DFT (PBEsol) predicts that BeCu₂GeTe₄ (space group I-42m) has a bulk modulus of 58 GPa.

r²SCAN+rVV10 gives Nb6Mo3Ru (space group P21/m) a bulk modulus of 224 GPa.

DFT (PBEsol) predicts that NiAu₂Zn₃ (space group P4/mmm) has a bulk modulus of 151 GPa.

r2SCAN meta-GGA gives VW₄Mo₂ (space group P-1) a bulk modulus of 289 GPa.

r²SCAN+rVV10 gives zinc-blende MgTe a bulk modulus of 39 GPa.

r²SCAN+rVV10 predicts that La2ZnBi4 (space group P-4m2) has a bulk modulus of 57 GPa.

r2SCAN meta-GGA gives Ti₃VRh₂ (space group Cmmm) a bulk modulus of 181 GPa.

PET-OMat-S (machine-learned potential) gives AgIn₃As₂Te₂ (space group P-4m2) a bulk modulus of 41 GPa.

r2SCAN meta-GGA predicts that V₆IrAu (space group Pm-3) has a bulk modulus of 198 GPa.

r2SCAN meta-GGA gives Fe₅Co₂ (space group R-3m) a bulk modulus of 196 GPa.

r²SCAN+rVV10 predicts that P2Te2O9 (space group Cc) has a bulk modulus of 64 GPa.

r2SCAN meta-GGA predicts that CoGaCr4S8 (space group F-43m) has a bulk modulus of 95 GPa.